{"formula": "Co1 O6 Pd1 Y2", "sg": "P2₁/c, monoclinic", "xc": "r²SCAN+U", "energy above the convex hull [meV/atom]": 21, "density ρ [g/cm³]": 6.39}
{"formula": "F1 O12 Se4 Y3", "sg": "P6₃, hexagonal", "xc": "r2SCAN", "energy above the convex hull [meV/atom]": 0.0, "cohesive energy (E_coh) [eV atom⁻¹]": 5.08, "density ρ [g/cm³]": 4.18}
{"formula": "Ca2 Fe22 O33", "sg": "P1, triclinic", "xc": "r²SCAN+U", "energy above the convex hull [meV/atom]": 18, "density ρ [g/cm³]": 4.82}
{"formula": "Br2 Cl2 In1 O1 Ta1", "sg": "C2, monoclinic", "xc": "r²SCAN+rVV10", "energy above the convex hull [meV/atom]": 35, "cohesive energy (E_coh) [eV atom⁻¹]": 4.37, "density ρ [g/cm³]": 5.13, "formation energy E_f calculated with spin–orbit coupling (SOC) [eV atom⁻¹]": -1.594}
{"formula": "Bi2ScO4I", "sg": "P4/mmm", "xc": "r2SCAN", "energy above the convex hull [meV/atom]": 56, "cohesive energy (E_coh) [eV atom⁻¹]": 4.63, "density ρ [g/cm³]": 7.74, "formation energy E_f calculated with spin–orbit coupling (SOC) [eV atom⁻¹]": -1.864}
{"formula": "Cs1 Hf1 N1 O1", "sg": "Pca2₁, orthorhombic", "xc": "r2SCAN", "energy above the convex hull [meV/atom]": 19, "cohesive energy (E_coh) [eV atom⁻¹]": 5.74, "density ρ [g/cm³]": 6.57, "formation energy E_f calculated with spin–orbit coupling (SOC) [eV atom⁻¹]": -2.068}
{"formula": "Bi1 K4 Np3 O12", "sg": "C2/m, monoclinic", "xc": "r2SCAN", "energy above the convex hull [meV/atom]": 2, "cohesive energy (E_coh) [eV atom⁻¹]": 5.30, "density ρ [g/cm³]": 6.63, "formation energy E_f calculated with spin–orbit coupling (SOC) [eV atom⁻¹]": -2.668}
{"formula": "Ba1 P3 Pt2", "sg": "P2₁/c, monoclinic", "xc": "r2SCAN", "energy above the convex hull [meV/atom]": 0.0, "cohesive energy (E_coh) [eV atom⁻¹]": 4.97, "density ρ [g/cm³]": 7.58, "formation energy E_f calculated with spin–orbit coupling (SOC) [eV atom⁻¹]": -1.028}
{"formula": "chromium tetrafluoride (CrF₄)", "sg": "C2/c, monoclinic", "xc": "r²SCAN+U+rVV10", "energy above the convex hull [meV/atom]": 0.0, "density ρ [g/cm³]": 3.64, "measured": "CrF4 (amorphous): density 2.89 g/cm³"}
{"formula": "Cd1 S3 Sn2", "sg": "Imm2, orthorhombic", "xc": "r²SCAN+rVV10", "energy above the convex hull [meV/atom]": 79, "cohesive energy (E_coh) [eV atom⁻¹]": 3.45, "density ρ [g/cm³]": 4.93, "formation energy E_f calculated with spin–orbit coupling (SOC) [eV atom⁻¹]": -0.523}
{"formula": "Ce1 O5 Pu1", "sg": "C2/c, monoclinic", "xc": "r2SCAN", "energy above the convex hull [meV/atom]": 128, "cohesive energy (E_coh) [eV atom⁻¹]": 6.07, "density ρ [g/cm³]": 6.90, "formation energy E_f calculated with spin–orbit coupling (SOC) [eV atom⁻¹]": -3.077}
{"formula": "V2Se3", "sg": "P-1", "xc": "r2SCAN", "energy above the convex hull [meV/atom]": 4, "cohesive energy (E_coh) [eV atom⁻¹]": 4.38, "density ρ [g/cm³]": 5.56}
{"formula": "Br8 Co3 Tl2", "sg": "C2/m, monoclinic", "xc": "r²SCAN+U+rVV10", "energy above the convex hull [meV/atom]": 51, "density ρ [g/cm³]": 5.28, "formation energy E_f calculated with spin–orbit coupling (SOC) [eV atom⁻¹]": -0.684}
{"formula": "TlTbW2O8", "sg": "C2/c", "xc": "r2SCAN", "remark": "4f levels left out", "energy above the convex hull [meV/atom]": 0.0, "density ρ [g/cm³]": 8.88, "formation energy E_f calculated with spin–orbit coupling (SOC) [eV atom⁻¹]": -2.564}
{"formula": "Mn1 O4 Ta1", "sg": "P1̄, triclinic", "xc": "r²SCAN+U", "energy above the convex hull [meV/atom]": 0.0, "density ρ [g/cm³]": 7.51, "formation energy E_f calculated with spin–orbit coupling (SOC) [eV atom⁻¹]": -2.712}
{"formula": "Cu1 F6 Pd2", "sg": "P4₂/mnm, tetragonal", "xc": "r2SCAN", "energy above the convex hull [meV/atom]": 24, "cohesive energy (E_coh) [eV atom⁻¹]": 3.46, "density ρ [g/cm³]": 5.54}
{"formula": "Br6 Cd1 Ce1 Tl1", "sg": "P3̄1c, trigonal", "xc": "r²SCAN+U", "energy above the convex hull [meV/atom]": 41, "density ρ [g/cm³]": 4.61}
{"formula": "Li2 Np1 Se3", "sg": "Cmmm, orthorhombic", "xc": "r2SCAN", "energy above the convex hull [meV/atom]": 14, "cohesive energy (E_coh) [eV atom⁻¹]": 4.07, "density ρ [g/cm³]": 5.46, "formation energy E_f calculated with spin–orbit coupling (SOC) [eV atom⁻¹]": -1.544}
{"formula": "Zn(HSeO3)2·2H2O", "sg": "P21/c", "xc": "r²SCAN+rVV10", "energy above the convex hull [meV/atom]": 0.0, "cohesive energy (E_coh) [eV atom⁻¹]": 3.65, "density ρ [g/cm³]": 3.43, "measured": "density 3.212 g/cm³ (directly measured density)"}
{"formula": "C₁₃H₂₀O₇", "sg": "P2₁, monoclinic", "xc": "r²SCAN+rVV10", "energy above the convex hull [meV/atom]": 240, "cohesive energy (E_coh) [eV atom⁻¹]": 4.54, "density ρ [g/cm³]": 1.45}
{"formula": "dicalcium ferrite (Ca₂Fe₂O₅)", "sg": "Pnma, orthorhombic", "xc": "r²SCAN+U", "energy above the convex hull [meV/atom]": 0.0, "density ρ [g/cm³]": 4.03, "measured": "density 4.03 g/cm³ (srebrodolskite, calculated from X-ray cell)"}
{"formula": "ErCu(TeO3)2Br", "sg": "P21/c", "xc": "r²SCAN+U", "remark": "4f levels left out", "energy above the convex hull [meV/atom]": 0.0, "density ρ [g/cm³]": 5.95, "net moment of the non-4f electrons [μB per formula unit]": 0.00}
{"formula": "Ca1 In2 Te4", "sg": "I4/m, tetragonal", "xc": "r²SCAN+rVV10", "energy above the convex hull [meV/atom]": 92, "cohesive energy (E_coh) [eV atom⁻¹]": 3.26, "density ρ [g/cm³]": 5.11, "formation energy E_f calculated with spin–orbit coupling (SOC) [eV atom⁻¹]": -0.753}
{"formula": "Au1 Br1 Cl3 Fe1", "sg": "P1, triclinic", "xc": "r²SCAN+U+rVV10", "energy above the convex hull [meV/atom]": 120, "density ρ [g/cm³]": 4.59, "formation energy E_f calculated with spin–orbit coupling (SOC) [eV atom⁻¹]": -0.610}
{"formula": "low-temperature tetragonal La₂NiO₄", "xc": "r²SCAN+U", "energy above the convex hull [meV/atom]": 10, "density ρ [g/cm³]": 6.95, "measured": "La2NiO4 (Fmmm): density 7.02 g/cm³ (powder, 298 K, from literature cell parameters, X-ray density)"}
{"formula": "Li3 Np1 Se6 V2", "sg": "P1̄, triclinic", "xc": "r2SCAN", "energy above the convex hull [meV/atom]": 0.0, "cohesive energy (E_coh) [eV atom⁻¹]": 4.17, "density ρ [g/cm³]": 5.67, "formation energy E_f calculated with spin–orbit coupling (SOC) [eV atom⁻¹]": -1.364}
{"formula": "Ra2BiCmO6", "sg": "C2/m", "xc": "r2SCAN", "energy above the convex hull [meV/atom]": 0.0, "cohesive energy (E_coh) [eV atom⁻¹]": 5.12, "density ρ [g/cm³]": 9.77, "M_tot [μB per formula unit]": 0.00, "formation energy E_f calculated with spin–orbit coupling (SOC) [eV atom⁻¹]": -2.468}
{"formula": "Er2 Pm1 Rb3 S6", "sg": "C2/m, monoclinic", "xc": "r²SCAN+rVV10", "remark": "4f levels left out", "energy above the convex hull [meV/atom]": 4, "density ρ [g/cm³]": 4.75}
{"formula": "vanadium(III) sulfide (V₂S₃)", "sg": "P2₁/m, monoclinic", "xc": "r2SCAN", "energy above the convex hull [meV/atom]": 18, "cohesive energy (E_coh) [eV atom⁻¹]": 4.86, "density ρ [g/cm³]": 3.81, "measured": "V2S3 (phase not stated): density 4.72 g/cm³ (294 K)"}
{"formula": "NaSr2IrO6", "sg": "P21/c", "xc": "r2SCAN", "energy above the convex hull [meV/atom]": 0.0, "cohesive energy (E_coh) [eV atom⁻¹]": 4.84, "density ρ [g/cm³]": 6.02, "formation energy E_f calculated with spin–orbit coupling (SOC) [eV atom⁻¹]": -1.965}
{"formula": "Cl6 Nb1 Tl1", "sg": "C2/c, monoclinic", "xc": "r²SCAN+rVV10", "energy above the convex hull [meV/atom]": 0.0, "cohesive energy (E_coh) [eV atom⁻¹]": 3.66, "density ρ [g/cm³]": 4.12, "formation energy E_f calculated with spin–orbit coupling (SOC) [eV atom⁻¹]": -1.508}
{"formula": "Ga2 Se1 Si1", "sg": "I4̄2d, tetragonal", "xc": "r2SCAN", "energy above the convex hull [meV/atom]": 37, "cohesive energy (E_coh) [eV atom⁻¹]": 3.53, "density ρ [g/cm³]": 4.42}